When Cd3ZnTe4 in C2 is calculated with r2SCAN+rVV10, the total magnetic moment is 0.00 μB/formula unit. We ran r2SCAN+rVV10 on Be3B2C4N4 in C2 and found that its magnetic moment is 0.00 μB per formula unit. We ran r2SCAN on Ga9Al7O24 in P1 and found that its magnetic moment is 0.00 μB/formula unit. We ran r2SCAN+rVV10 on Si2S3 in P-31m and found that its magnetic moment per formula unit is 0.00 μB. We ran HSE06 on Cu12Zn6Ge5TeSe24 in C2 and found that its net moment is 0.00 μB/formula unit. When KLu2FeS6 in R-3 is calculated with r2SCAN (remark: another spin order may be lower), the magnetic moment per formula unit is 2.93 μB. We ran r2SCAN on delta1-lithium zinc orthophosphate and found that its total spin moment is 0.00 μB/formula unit. We ran r2SCAN on TiPtSi in P-62m and found that its net magnetic moment is 0.00 μB/formula unit.